r²SCAN predicts that In2B2AsP3 (space group Pm, monoclinic) has a cell volume V of 147.1 Å³, a number of formula units Z of 1 and a volume per atom of 18.39 Å³.
r²SCAN predicts that Tl5Si2 (space group I4/mmm, tetragonal) has a unit-cell volume of 395.6 Å³ and a number of atoms in the cell of 14.